First-principles data

MACE-MPA-0 (machine-learned potential) run on Co3Cu3Sn2 (space group Pmm2) finished: cell volume = 108.0 Å³, number of atoms in the cell = 8
r²SCAN run on scandium copper carbide (Sc2CuC2) (space group C2/m, monoclinic) finished: volume of the unit cell = 275.6 Å³, number of atoms in the cell = 20
r²SCAN run on Ag8Au4Bi intermetallic (space group Pmm2, orthorhombic) finished: cell volume V = 248.2 Å³, number of atoms in the cell = 13
PET-OMat-S (machine-learned potential) run on HfPdZn2 intermetallic (space group F-43m, cubic) finished: volume of the conventional unit cell (Z = 4) = 259.3 Å³
SevenNet-0 (machine-learned potential) run on cesium sodium copper sulfide (CsNa2CuS2) (space group I4/mmm, tetragonal) finished: volume of the unit cell = 339.0 Å³, number of atoms in the cell = 12
r²SCAN run on high-pressure hexagonal Li2CO3 finished: conventional cell volume (12 atoms) = 96.04 Å³
GGA-PBEsol run on ordered HgTe0.6S0.4 (space group I4/mmm, tetragonal) finished: volume of the unit cell (20 atoms) = 496.0 Å³, volume per atom = 24.80 Å³
B3LYP run on HoAu3 intermetallic (space group Pmmn, orthorhombic) finished: unit cell volume = 166.7 Å³, number of atoms in the cell = 8
r2SCAN+rVV10 run on Bi2GeTe5 (space group P-1, triclinic) finished: volume of the unit cell (Z = 4) = 1133 Å³, volume per atom = 35.40 Å³
GGA-PBEsol run on Ru2NiAl2 (space group I4mm) finished: cell volume = 127.0 Å³, number of atoms in the cell = 10
r²SCAN run on Tm2In intermetallic (space group I4/mcm, tetragonal) finished: conventional cell volume = 342.8 Å³, number of formula units Z = 4
r2SCAN+rVV10 run on NASICON-type RbTi2P3O12 finished: cell volume V (hexagonal axes) = 1412 Å³, number of formula units Z = 6
N12 run on MgHfO3 (space group R3c) finished: unit cell volume (hexagonal axes) = 330.0 Å³, number of atoms in the cell = 30, volume per atom = 11.00 Å³
LDA run on Ca2InSn intermetallic (space group P4/mmm, tetragonal) finished: cell volume V (Z = 1) = 102.9 Å³
PBEsol+U run on fluorite PrO2 (space group Fm-3m, cubic) finished: unit-cell volume (12 atoms) = 160.9 Å³, volume per atom = 13.41 Å³
GGA-PBEsol run on barium zinc nitride (Ba2ZnN2) (space group I4/mmm, tetragonal) finished: unit-cell volume = 217.9 Å³, number of atoms in the cell = 10, volume per atom = 21.79 Å³